Calculations on La2O3 (R-3c) with r²SCAN yield a mean onsite force constant of the lanthanum atoms of 191 N/m and a mean onsite force constant of the oxygen atoms of 106 N/m.
With r2SCAN+U, we obtain for Cu2MnCl6 (P21/c) an effective mass of electrons along the crystallographic b axis of 1.6 m_e, an electron effective mass m_e* at 13° to [101̄] of 1.8 m_e and an electron effective mass m_e* at 25° to [101] of 4.0 m_e.
Calculations on C₂Cl₁₀Sc₇ (C2/m, No. 12) with r²SCAN yield a single-crystal elastic constant C44 of 26.4 GPa, a single-crystal elastic constant C55 of 27.7 GPa, a single-crystal elastic constant C66 of 22.3 GPa, a single-crystal elastic constant C15 of 2.7 GPa, a single-crystal elastic constant C25 of -1.9 GPa and a single-crystal elastic constant C35 of -2.0 GPa.
Calculations on Ba₂BiCdSb (Cmc2₁, No. 36) with r2SCAN+rVV10 yield an electron effective mass of 0.18 m_e.
With r²SCAN, we obtain for Au₆Cu₂Ge (C2/m, No. 12) a CIELAB lightness L* of 84, a CIELAB red-green coordinate a* of 4, a CIE b* of 7 and a CIE 1976 a,b chroma of 8.
Calculations on monoclinic ZnWO₄(010) with a cubic Al(111) overlayer with r2SCAN+rVV10 (remark: this method failed a lab check: work of separation) yield an ideal work of separation of 0.819 J/m².
With r²SCAN, we obtain for Hf₂Ir₆Sc₃Zr (Cmmm, No. 65) a calculated density of 14.04 g cm⁻³, a mean nearest-neighbour (NN) spacing of 2.808 Å, a unit-cell parameter a of 4.424 Å, a b-axis length of 13.26 Å, a unit cell dimension c of 6.999 Å and an average distance from Hf to its 14 nearest neighbors of 2.996 Å.
With r2SCAN+rVV10, we obtain for AgO₂Rb₅S (P4/mmm, No. 123) a formation energy from the elements of -1.1 eV per atom.
With PBEsol, we obtain for O₈Si₃Sn (Cmmm, No. 65) a unit-cell parameter a of 6.040 Å, a b-axis length of 6.222 Å, a unit cell dimension c of 5.673 Å, a calculated density of 5.156 g cm⁻³ and a mean nearest-neighbour (NN) spacing of 1.809 Å.
Calculations on Br₆Mn₁₅O₂₀ (Fm3̄m, No. 225) with r2SCAN+U yield a total magnetic moment per atom of 0.0 μ_B/atom.
With r²SCAN, we obtain for TiRhPdAl (I-4m2) a dip position in the reflection spectrum of 470 nm and a R at the reflectance dip of 46 %.
With r²SCAN, we obtain for Mn₂RuTa₃ (P4/mmm, No. 123) an optical dielectric constant (real part, 633 nm) of 19 and a dielectric loss factor ε″ at 633 nm wavelength of 29.
Calculations on As₂PdY (P4/nmm, No. 129) with r²SCAN yield a CIELAB lightness L* of 74, a CIELAB red-green coordinate a* of 9, a CIE b* of 3 and a CIE 1976 a,b chroma of 10.
Calculations on the (100) surface of olivine-type Cd₂GeO₄ (Pnma, No. 62) with r²SCAN yield a surface formation energy of 0.8 J/m².
With r²SCAN, we obtain for Al₂La₅Sn₅ (C2/m, No. 12) a formation energy from the elements of -0.8 eV per atom.
With r²SCAN, we obtain for FeH₄N₂O₄P (Pccn, No. 56) a hole mass along the b-axis of 1.1 m_e, an a-axis hole mass m_h,a of 1.6 m_e and a m_h* along c of 2.9 m_e.
With r2SCAN with spin–orbit coupling, we obtain for Hg₂Li₃O₆Sb (C2/m, No. 12) a VB spin splitting of 0.00 meV, a k-linear spin-splitting coefficient of the valence band of 0.00 eV Å, a SOC-induced conduction-band spin splitting of 0.00 meV and a spin-splitting parameter α of the conduction band of 0.00 eV Å.
Calculations on BaGe₇P₁₂ (R3̄, No. 148) with r2SCAN with spin–orbit coupling (remark: The undoped crystal's own electrons and holes change the coefficient by 10 μV/K or more up to 10¹⁸ per cm³ at 900 K, and the second set's often at heavier doping and lower temperature too. Those values hang on the gap, and on giving electrons and holes the same relaxation time. r2SCAN usually makes a gap too narrow. HSE06 gives these bands a gap of 1.62 eV) yield a Seebeck coefficient at zero doping and T = 900 K of 102 uV/K.
With r²SCAN, we obtain for GeInMg₂ (P2₁/m, No. 11) a single-crystal elastic constant C11 of 81.9 GPa, a single-crystal elastic constant C12 of 35.3 GPa, a single-crystal elastic constant C13 of 44.6 GPa, a single-crystal elastic constant C22 of 106 GPa, a single-crystal elastic constant C23 of 30.7 GPa and a single-crystal elastic constant C33 of 60.2 GPa.
With r2SCAN with HSE06 band edges, we obtain for interstitial Mn in K3MnCrO8 (R3m) (remark: further charges may be stable) a zero-phonon line (ZPL) for electron capture at q = +2 of 1.41 eV.
With r2SCAN with spin–orbit coupling, we obtain for AlInMnSe₄ (I4̄, No. 82) a MAE/V of 0.040 MJ/m³ and a magneto-crystalline anisotropy energy E_MCA of 0.047 meV per magnetic atom.
Calculations on BaGa₂Mg₂Sr₂ (R3̄m, No. 166) with r²SCAN yield an imaginary part of the dielectric constant due to interband transitions at 3 eV of 8.6 and an imaginary part of the dielectric constant due to interband transitions at 5 eV of 3.9.
With r²SCAN, we obtain for Np-237 Moessbauer spectrometry of AgBr₆LiNp (P3̄1c, No. 163) a Np IS vs. NpAl₂ of -1 mm/s.
With r²SCAN, we obtain for Y3Ni4Zn4 (Immm) a hyperbolic bandwidth of 0.00 eV and a mean imaginary part of the interband dielectric function from 800 to 2500 nm of 52.
Calculations on MoIr3 (P63/mmc) with r²SCAN yield a frequency of the lowest Γ-point optical mode (negative values denote imaginary frequencies) of 101.3 1/cm.
With r2SCAN+rVV10, we obtain for Ba₃Ca₂Sb₄ (C2/m, No. 12) a 5p orbital population per Ba atom (occupied states) of 6.0, a centroid of the occupied Ba 5p PDOS (E_F = 0) of -13.58 eV, a 5s orbital population per Sb atom (occupied states) of 1.8, a centroid of the occupied Sb 5s PDOS (E_F = 0) of -8.20 eV, a 5p orbital population per Sb atom (occupied states) of 4.7 and a centroid of the occupied Sb 5p PDOS (E_F = 0) of -1.32 eV.
With r²SCAN, we obtain for CaPdGeO5 (C2/c) (remark: has imaginary modes; without LO-TO splitting) a highest Γ-point phonon frequency of 786 1/cm.
Calculations on AgSc₂Zr₂ (I4/mmm, No. 139) with r2SCAN+D3(BJ)-ATM yield a density of states within about 0.4 eV of the Fermi energy of 1.163 states/eV per atom.
With r2SCAN+rVV10, we obtain for tetragonal Pr₂O₂Te(102) with a tetragonal Mo₂N(100) overlayer a minimum atom–atom distance between film and substrate of 1.94 Å and an interface dipole potential step ΔV of 1.69 eV.
With r2SCAN with HSE06 band edges, we obtain for an interstitial H atom in Ag₄K₂S₃ (C2/m, No. 12) (at the chemical potential limit most favorable to the defect) (remark: further charges may be stable) a midgap formation energy of 1.10 eV.
With r²SCAN, we obtain for W2RhIr (Pmmm) a mean net atomic charge of W from Bader analysis of 0.80 e, a mean net atomic charge of Rh from Bader analysis of -0.64 e and a mean net atomic charge of Ir from Bader analysis of -0.97 e.
Calculations on CdCl₅CsTl₂ (I4/mcm, No. 140) with r2SCAN+rVV10 yield a 5p orbital population per Cs atom (occupied states) of 6.0, an occupied Cs 5p band center relative to the valence band maximum of -6.64 eV, a 6s orbital population per Tl atom (occupied states) of 1.9, an occupied Tl 6s band center relative to the valence band maximum of -3.16 eV, a 6p orbital population per Tl atom (occupied states) of 0.8 and a 4d orbital population per Cd atom (occupied states) of 10.